Simulation summary

ZnIr2Ru3Si4 in #12, interstitial H atom by r2SCAN meta-GGA (remark: in a cell of 20 atoms) -> binding energy of a single interstitial H atom -1.53 eV, volume occupied by a single inserted H atom 6.5 Å3
gadolinium orthogallate (GdGaO3) in #62, interstitial H atom by r2SCAN meta-GGA -> binding energy of a single interstitial H atom -3.11 eV, volume occupied by a single inserted H atom 3.0 Å3, net cell magnetic moment change ΔM for one added H atom 1 Bohr magnetons
TaW3 in Immm, interstitial H by r2SCAN meta-GGA -> binding energy of a single interstitial H atom -0.33 eV, volume occupied by a single inserted H atom 3.0 Å3, net cell magnetic moment change ΔM for one added H atom 0.00 Bohr magnetons